First-principles data

Formula  Symmetry  Theory  Result
Ir<sub>4</sub>Rh<sub>3</sub>Fe<sub>2</sub>  C2/m, #12  DFT-r2SCAN  energy above the ground-state hull 46 meV/atom; E<sub>coh</sub> 6.09 eV per atom; electronic density of states at the Fermi level N(E<sub>F</sub>) 0.91 per eV per atom; bare Sommerfeld coefficient 19.35 mJ/(mol K²); density 15.95 g/cc; formation energy with SOC -0.080 eV per atom
Gd<sub>4</sub>CCl<sub>6</sub>  Pbam, #55  r²SCAN+rVV10  energy above the ground-state hull 9 meV/atom; E<sub>coh</sub> 5.12 eV per atom; electronic density of states at the Fermi level N(E<sub>F</sub>) 0.14 per eV per atom; bare Sommerfeld coefficient 3.6 mJ/(mol K²); density 4.65 g/cc
Cu<sub>7</sub>Ge<sub>3</sub>  C2/m, #12  DFT-r2SCAN  energy above the ground-state hull 87 meV/atom; E<sub>coh</sub> 3.80 eV per atom; electronic density of states at the Fermi level N(E<sub>F</sub>) 0.29 per eV per atom; bare Sommerfeld coefficient 6.8 mJ/(mol K²); density 8.62 g/cc
ScBiS<sub>2</sub>  P2/c, #13  r²SCAN+rVV10  energy above the ground-state hull 41 meV/atom; E<sub>coh</sub> 4.67 eV per atom; electronic density of states at the Fermi level N(E<sub>F</sub>) 0.13 per eV per atom; bare Sommerfeld coefficient 1.20 mJ/(mol K²); density 5.41 g/cc; formation energy with SOC -1.420 eV per atom
TaV2Ga2  P4/mbm  DFT-r2SCAN  energy above the ground-state hull 68 meV/atom; E<sub>coh</sub> 4.84 eV per atom; electronic density of states at the Fermi level N(E<sub>F</sub>) 0.39 per eV per atom; bare Sommerfeld coefficient 4.55 mJ/(mol K²); density 9.44 g/cc; formation energy with SOC -0.249 eV per atom
Sn<sub>4</sub>InMg  P2<sub>1</sub>/c, #14  DFT-r2SCAN  energy above the ground-state hull 177 meV/atom; E<sub>coh</sub> 2.75 eV per atom; electronic density of states at the Fermi level N(E<sub>F</sub>) 0.46 per eV per atom; bare Sommerfeld coefficient 6.42 mJ/(mol K²); density 6.41 g/cc; formation energy with SOC 0.115 eV per atom
Pd7Ge2Bi  I4/mmm  DFT-r2SCAN  energy above the ground-state hull 21 meV/atom; E<sub>coh</sub> 4.27 eV per atom; electronic density of states at the Fermi level N(E<sub>F</sub>) 0.40 per eV per atom; bare Sommerfeld coefficient 9.3 mJ/(mol K²); density 10.91 g/cc; formation energy with SOC -0.370 eV per atom
Ca8PdAu2  Cm  DFT-r2SCAN  energy above the ground-state hull 80 meV/atom; E<sub>coh</sub> 2.95 eV per atom; electronic density of states at the Fermi level N(E<sub>F</sub>) 0.69 per eV per atom; bare Sommerfeld coefficient 17.9 mJ/(mol K²); density 3.85 g/cc; formation energy with SOC -0.446 eV per atom